{"compound": "NbNiGe", "space_group": "Pnma", "method": "DFT-PBEsol", "cell volume V [Å³]": 167.0, "number of formula units Z": 4}
{"compound": "VW2GeSi5", "space_group": "I4mm", "method": "DFT (r2SCAN)", "cell volume V (Z = 2) [Å³]": 241.4, "volume per atom [Å³]": 13.41}
{"compound": "K2AgVTe4", "space_group": "Fddd", "method": "DFT-PBEsol", "cell volume V (Z = 8) [Å³]": 2083}
{"compound": "Rb₂RaTa₂O₇", "space_group": "I4/mmm", "method": "DFT (r2SCAN)", "cell volume V (24 atoms) [Å³]": 375.1}
{"compound": "IrPtZn₂", "space_group": "Fm-3m", "method": "DFT (r2SCAN)", "cell volume V (16 atoms) [Å³]": 220.0, "volume per atom [Å³]": 13.75}
{"compound": "Ca₇Hg₅O₆Br₁₂", "space_group": "P2₁/m", "method": "r2SCAN+rVV10", "cell volume V [Å³]": 1484, "number of formula units Z": 2}
{"compound": "Zr2Ti2PdAu", "space_group": "I-4m2", "method": "HISS", "cell volume V [Å³]": 445.5, "number of atoms in the cell": 24}
{"compound": "LuTeF", "space_group": "P6₃/mmc", "method": "r2SCAN+rVV10", "cell volume V [Å³]": 274.6, "number of atoms in the cell": 12}